Simulation summary

1. cubic perovskite NdAlO3 (Pm-3m): r²SCAN EFG Vzz (Nd) 0.00 ×10²¹ V/m², EFG Vzz (Al) 0.00 ×10²¹ V/m², EFG Vzz (O) 1.01 ×10²¹ V/m², asymmetry parameter η of the O EFG tensor 0.00, size of the O NMR quadrupolar coupling CQ 0.627 MHz, highest pure quadrupole resonance frequency of oxygen 0.188 MHz
2. Ti2CO (I41/amd): r²SCAN EFG Vzz (O) 0.49 ×10²¹ V/m², asymmetry parameter η of the O EFG tensor 0.00, size of the O NMR quadrupolar coupling CQ 0.301 MHz, highest pure quadrupole resonance frequency of oxygen 0.090 MHz
3. rhombohedral vanadium(IV) selenide (No. 166): r2SCAN+rVV10 EFG Vzz (V) -3.89 ×10²¹ V/m², asymmetry parameter η of the V EFG tensor 0.00, size of the V NMR quadrupolar coupling CQ 4.89 MHz, highest pure quadrupole resonance frequency of vanadium 1.05 MHz, EFG Vzz (Se) -10.0 ×10²¹ V/m², asymmetry parameter η of the Se EFG tensor 0.00
4. SrSn(AsO4)2 (C2/m): r²SCAN EFG Vzz (Sr) -8.90 ×10²¹ V/m², asymmetry parameter η of the Sr EFG tensor 0.43, size of the Sr NMR quadrupolar coupling CQ 65.6 MHz, highest pure quadrupole resonance frequency of strontium 10.8 MHz, EFG Vzz (Sn) -6.08 ×10²¹ V/m², asymmetry parameter η of the Sn EFG tensor 0.19